Simulation summary

According to r2SCAN meta-GGA, BiSBr (Pnma) has a magnetic moment per formula unit of 0.00 μB.
At the r2SCAN+D4 level, cubic Laves phase HfCo2 shows a magnetic moment per formula unit of 2.03 μB.
According to r2SCAN meta-GGA, Rb2Si4O9 (#2) has a magnetic moment per formula unit of 0.00 μB.
According to DFT (PBEsol), CoNbO3 (#148) (remark: not the ground state) has a magnetic moment per formula unit of 2.0 μB.
At the r2SCAN+rVV10 level, MgSiF6 (#148) shows a magnetic moment per formula unit of 0.00 μB.
According to r2SCAN meta-GGA, PuPt2 (Fd-3m) has a magnetic moment per formula unit of 5.26 μB.
According to r2SCAN meta-GGA, Ruddlesden-Popper Sr2CoO4 (remark: the magnetic order is undecided) has a magnetic moment per formula unit of 2.02 μB.
According to r2SCAN meta-GGA, Th2TiGeO8 (#119) has a magnetic moment per formula unit of 0.00 μB.
According to DFT (PBE), Zr9V4Cr (#194) has a magnetic moment per formula unit of 0.00 μB.
According to r2SCAN meta-GGA, Be3ZnPo4 (#121) has a magnetic moment per formula unit of 0.00 μB.
At the r2SCAN+rVV10 level, PtNi3 (#139) shows a magnetic moment per formula unit of 2.75 μB.
At the r2SCAN meta-GGA level, Ga2O3 (#5) shows a magnetic moment per formula unit of 0.00 μB.